Computed values

| formula | space group | functional | remark | result |
|---|---|---|---|---|
| Zn₇AgY₂ | #115 | r2SCAN | - | single-crystal elastic constant C11 102 GPa; single-crystal elastic constant C12 75.6 GPa; single-crystal elastic constant C13 74.1 GPa; single-crystal elastic constant C33 118 GPa; single-crystal elastic constant C44 40.8 GPa; single-crystal elastic constant C66 39.1 GPa |
| MnMg₂AsO₆ | #1 | r2SCAN+U | - | single-crystal elastic constant C24 24.9 GPa; single-crystal elastic constant C25 2.0 GPa; single-crystal elastic constant C26 0.5 GPa; single-crystal elastic constant C34 18.1 GPa; single-crystal elastic constant C35 -13.8 GPa; single-crystal elastic constant C36 3.9 GPa |
| PdIr₃La₂Ge₄ | #115 | r2SCAN | - | single-crystal elastic constant C11 209 GPa; single-crystal elastic constant C12 95.9 GPa; single-crystal elastic constant C13 132 GPa; single-crystal elastic constant C33 209 GPa; single-crystal elastic constant C44 60.3 GPa; single-crystal elastic constant C66 9.1 GPa |
| SnN₂H₄F₂ | #12 | r2SCAN+rVV10 | - | single-crystal elastic constant C44 10.3 GPa; single-crystal elastic constant C55 15.6 GPa; single-crystal elastic constant C66 3.6 GPa; single-crystal elastic constant C15 -8.7 GPa; single-crystal elastic constant C25 -2.9 GPa; single-crystal elastic constant C35 -13.6 GPa |
| Sc6MgIn | P4/mmm | r2SCAN | - | single-crystal elastic constant C11 90.6 GPa; single-crystal elastic constant C12 41.6 GPa; single-crystal elastic constant C13 41.4 GPa; single-crystal elastic constant C33 94.3 GPa; single-crystal elastic constant C44 46.6 GPa; single-crystal elastic constant C66 48.8 GPa |
| Hg₂AsF₆ | #12 | r2SCAN+rVV10 | - | single-crystal elastic constant C46 1.3 GPa |
| In₃Pt₂RhMg₃ | #189 | r2SCAN | - | single-crystal elastic constant C11 158 GPa; single-crystal elastic constant C12 104 GPa; single-crystal elastic constant C13 90.1 GPa; single-crystal elastic constant C33 71.5 GPa; single-crystal elastic constant C44 47.0 GPa |
| Sr4Se3S | P2/c | r2SCAN+rVV10 | - | single-crystal elastic constant C44 40.8 GPa; single-crystal elastic constant C55 40.8 GPa; single-crystal elastic constant C66 32.3 GPa; single-crystal elastic constant C15 -12.0 GPa; single-crystal elastic constant C25 11.9 GPa; single-crystal elastic constant C35 0.0 GPa |
| C₉H₁₂OS₅ | #2 | r2SCAN+rVV10 | - | single-crystal elastic constant C24 -2.9 GPa; single-crystal elastic constant C25 0.9 GPa; single-crystal elastic constant C26 -0.9 GPa; single-crystal elastic constant C34 0.0 GPa; single-crystal elastic constant C35 -2.0 GPa; single-crystal elastic constant C36 3.0 GPa |
| Ca2Mg2As3 | C2/m | r2SCAN | - | single-crystal elastic constant C11 99.8 GPa; single-crystal elastic constant C12 25.2 GPa; single-crystal elastic constant C13 22.8 GPa; single-crystal elastic constant C22 110 GPa; single-crystal elastic constant C23 30.9 GPa; single-crystal elastic constant C33 106 GPa |
| CrCuTe₄ | #10 | r2SCAN+rVV10 | - | single-crystal elastic constant C44 20.4 GPa; single-crystal elastic constant C55 25.8 GPa; single-crystal elastic constant C66 22.7 GPa; single-crystal elastic constant C15 6.1 GPa; single-crystal elastic constant C25 -11.3 GPa; single-crystal elastic constant C35 5.3 GPa |
| K₃PuO₄(OH)₂·2H₂O | #14 | r2SCAN | - | single-crystal elastic constant C11 70.7 GPa; single-crystal elastic constant C12 18.0 GPa; single-crystal elastic constant C13 36.7 GPa; single-crystal elastic constant C22 58.7 GPa; single-crystal elastic constant C23 11.2 GPa; single-crystal elastic constant C33 58.3 GPa |
| CuTi₄N₂ | #63 | r2SCAN | - | single-crystal elastic constant C11 378 GPa; single-crystal elastic constant C12 141 GPa; single-crystal elastic constant C13 113 GPa; single-crystal elastic constant C22 341 GPa; single-crystal elastic constant C23 128 GPa; single-crystal elastic constant C33 361 GPa |
| Ti₈O₂N₃ | #12 | r2SCAN | elastically unstable | single-crystal elastic constant C46 -49.7 GPa |
| Ni2FeSbO6 | R3 | r2SCAN+U and HSE06 | - | single-crystal elastic constant C11 334 GPa; single-crystal elastic constant C12 147 GPa; single-crystal elastic constant C13 135 GPa; single-crystal elastic constant C33 297 GPa; single-crystal elastic constant C44 95.2 GPa; single-crystal elastic constant C14 1.4 GPa |
| Sc₂Ba₃O₅F₂ | #139 | r2SCAN | - | single-crystal elastic constant C11 181 GPa; single-crystal elastic constant C12 76.0 GPa; single-crystal elastic constant C13 62.3 GPa; single-crystal elastic constant C33 142 GPa; single-crystal elastic constant C44 32.6 GPa; single-crystal elastic constant C66 76.3 GPa |
| Sn₁₃Ni₄Ca₇ | #83 | r2SCAN | - | single-crystal elastic constant C11 111 GPa; single-crystal elastic constant C12 45.1 GPa; single-crystal elastic constant C13 32.1 GPa; single-crystal elastic constant C33 113 GPa; single-crystal elastic constant C44 28.8 GPa; single-crystal elastic constant C66 33.3 GPa |
| IrRuHf₂ | #63 | r2SCAN | - | single-crystal elastic constant C11 319 GPa; single-crystal elastic constant C12 122 GPa; single-crystal elastic constant C13 153 GPa; single-crystal elastic constant C22 327 GPa; single-crystal elastic constant C23 180 GPa; single-crystal elastic constant C33 321 GPa |
| PtNiMgO₄ | #74 | r2SCAN+U | - | single-crystal elastic constant C11 232 GPa; single-crystal elastic constant C12 105 GPa; single-crystal elastic constant C13 135 GPa; single-crystal elastic constant C22 319 GPa; single-crystal elastic constant C23 142 GPa; single-crystal elastic constant C33 212 GPa |
| La₂O₅Se | #7 | r2SCAN | - | single-crystal elastic constant C11 82.3 GPa; single-crystal elastic constant C12 16.0 GPa; single-crystal elastic constant C13 28.4 GPa; single-crystal elastic constant C22 79.1 GPa; single-crystal elastic constant C23 30.1 GPa; single-crystal elastic constant C33 122 GPa |
| Au₉CuMg₂ | #123 | r2SCAN | - | single-crystal elastic constant C11 157 GPa; single-crystal elastic constant C12 126 GPa; single-crystal elastic constant C13 123 GPa; single-crystal elastic constant C33 159 GPa; single-crystal elastic constant C44 31.6 GPa; single-crystal elastic constant C66 33.3 GPa |
| CaAgSe₂O₆ | #15 | r2SCAN | - | single-crystal elastic constant C44 40.2 GPa; single-crystal elastic constant C55 16.4 GPa; single-crystal elastic constant C66 14.2 GPa; single-crystal elastic constant C15 -2.8 GPa; single-crystal elastic constant C25 10.8 GPa; single-crystal elastic constant C35 7.7 GPa |
| MnRhSi | Pnma | r2SCAN | - | single-crystal elastic constant C44 97.4 GPa; single-crystal elastic constant C55 77.9 GPa; single-crystal elastic constant C66 101 GPa |
| Ba2CaV2Si4O14 | P1 | r2SCAN+U | - | single-crystal elastic constant C11 164 GPa; single-crystal elastic constant C12 48.9 GPa; single-crystal elastic constant C13 38.4 GPa; single-crystal elastic constant C22 172 GPa; single-crystal elastic constant C23 38.3 GPa; single-crystal elastic constant C33 124 GPa |